Simulation summary

Sc5Al2Bi (space group I4/mcm) | r2SCAN meta-GGA | energy above hull: 26 meV/atom | cohesive energy: 4.18 eV/atom | states at Fermi level: 0.65 per eV per atom | unenhanced Sommerfeld coefficient: 12.32 mJ/(mol K²) | density: 4.52 g/cm³ | formation energy with spin-orbit coupling: -0.470 eV/atom
Li2VBr4 (space group Cmmm) | r2SCAN+U | vibrational entropy (50 K): 33.6 J/(mol K) | vibrational entropy (100 K): 98.0 J/(mol K) | vibrational entropy (200 K): 196.0 J/(mol K) | vibrational entropy (298 K): 260.4 J/(mol K) | vibrational entropy (600 K): 379.4 J/(mol K) | vibrational entropy (1000 K): 468.3 J/(mol K)
La5Ir2In2 (space group Cmce) | r2SCAN meta-GGA | energy above hull: 70 meV/atom | cohesive energy: 4.95 eV/atom | states at Fermi level: 0.74 per eV per atom | unenhanced Sommerfeld coefficient: 15.75 mJ/(mol K²) | density: 8.15 g/cm³ | formation energy with spin-orbit coupling: -0.635 eV/atom
NaInTe2 (space group I4/mcm) | r2SCAN+rVV10 | isochoric heat capacity (50 K): 57.2 J/(mol K) | isochoric heat capacity (100 K): 83.6 J/(mol K) | isochoric heat capacity (200 K): 95.2 J/(mol K) | isochoric heat capacity (298 K): 97.6 J/(mol K) | isochoric heat capacity (600 K): 99.2 J/(mol K) | isochoric heat capacity (1000 K): 99.6 J/(mol K)
Sr3CuAg (space group C2/m) | r2SCAN meta-GGA | energy above hull: 40 meV/atom | cohesive energy: 2.54 eV/atom | states at Fermi level: 0.68 per eV per atom | unenhanced Sommerfeld coefficient: 8.00 mJ/(mol K²) | density: 3.98 g/cm³
OsSi2P4 (space group Pc) | r2SCAN, harmonic | ratio of the lowest phonon gap's upper edge to its lower (1 if there is no gap) by r2SCAN: 1.03 | zero-point energy by r2SCAN: 61.6 meV per atom | vibrational entropy at 298 K by r2SCAN: 130.2 J/(mol K)
LaPt3Ga2 (space group P6/mmm) | r2SCAN meta-GGA | energy above hull: 0.0 meV/atom | cohesive energy: 5.45 eV/atom | states at Fermi level: 0.31 per eV per atom | unenhanced Sommerfeld coefficient: 4.32 mJ/(mol K²) | density: 13.06 g/cm³ | formation energy with spin-orbit coupling: -0.988 eV/atom
Y4MgIn2 (space group R-3m) | r2SCAN meta-GGA | energy above hull: 93 meV/atom | cohesive energy: 3.65 eV/atom | states at Fermi level: 0.48 per eV per atom | unenhanced Sommerfeld coefficient: 7.91 mJ/(mol K²) | density: 5.00 g/cm³
KTiS2 (space group R-3m) | r2SCAN meta-GGA | energy above hull: 34 meV/atom | cohesive energy: 4.45 eV/atom | states at Fermi level: 0.29 per eV per atom | unenhanced Sommerfeld coefficient: 2.72 mJ/(mol K²) | density: 2.99 g/cm³
HoRhGe2 (space group Immm) | r2SCAN meta-GGA | energy above hull: 0.0 meV/atom | states at Fermi level: 0.24 per eV per atom | unenhanced Sommerfeld coefficient: 2.28 mJ/(mol K²) | density: 9.23 g/cm³
Hf2NiC (space group Cmcm) | r2SCAN meta-GGA | energy above hull: 46 meV/atom | cohesive energy: 7.00 eV/atom | states at Fermi level: 0.40 per eV per atom | unenhanced Sommerfeld coefficient: 3.80 mJ/(mol K²) | density: 12.35 g/cm³ | formation energy with spin-orbit coupling: -0.754 eV/atom
Nb4CrN5 (space group I4/m), (100) surface, 13.7 Å film | PBEsol+DMFT | electronic heat capacity coefficient γ: 23.76 mJ/(mol K²)